Task: estimate the r2SCAN result for intermetallic TaTiW4 (C2/m).
Answer: volume of the unit cell (Z = 2) 195.2 Å³

Q: What does HSE06 give for K2S2O7 (C2)?
A: The unit-cell volume is 378.4 Å³, the number of atoms in the cell is 22 and the volume per atom is 17.20 Å³.

Q: What does r2SCAN+rVV10 give for SnO (tin monoxide) (P63mc)?
A: The unit cell volume (4 atoms) is 78.83 Å³ and the volume per atom is 19.71 Å³.

Q: What does r2SCAN give for ZnScAlO4 (R3m)?
A: The volume of the conventional unit cell (hexagonal axes) is 227.0 Å³ and the number of formula units Z is 3.

Q: What does r2SCAN give for Os4ZnAl6Si (C2)?
A: The unit-cell volume (Z = 2) is 327.1 Å³.

Q: What does r2SCAN give for the gadolinium magnesium ruthenium boride GdMgRuB6 (Pmma)?
A: The unit cell volume (Z = 2) is 179.5 Å³.

Q: What does PW91 give for layered perovskite strontium orthotitanate?
A: The unit cell volume is 195.1 Å³ and the number of formula units Z is 2.

Task: estimate the r2SCAN result for eta-MgZn2 (P63/mmc).
Answer: cell volume (Z = 4) 191.4 Å³

Task: estimate the PET-OMat-S (machine-learned potential) result for intermetallic Ti3CuAl2 (P3m1).
Answer: unit cell volume 96.96 Å³ and number of atoms in the cell 6

Task: estimate the r2SCAN+rVV10 result for SnTe (tin(II) telluride) (Pnma).
Answer: cell volume V (8 atoms) 258.1 Å³ and volume per atom 32.27 Å³

Q: What does r2SCAN+rVV10 give for MgAu2SiTe4 (I-42m)?
A: The unit cell volume is 482.2 Å³ and the number of formula units Z is 2.

Q: What does r2SCAN give for the hafnium titanium nickel silicide Hf2TiNiSi4 (Pmm2)?
A: The conventional cell volume (8 atoms) is 123.3 Å³.